Compound & Space group & Case & Theory & Remark & Magnetic moment per atom [Bohr magnetons per atom] \\
\hline
Cl$_6$Cu$_2$Np & P2$_1$/c & - & r²SCAN+rVV10 & - & 0.33 \\
CuNiO$_2$ & C2/m & +1% biaxial strain in the (001) plane & r²SCAN+SOC & doubtful & 0.25 \\
K3CuO2 & P42/mnm & - & r²SCAN+U & - & 0.00 \\
CuMnTe$_3$ & P$\bar{1}$ & - & r²SCAN+rVV10 & - & 0.70 \\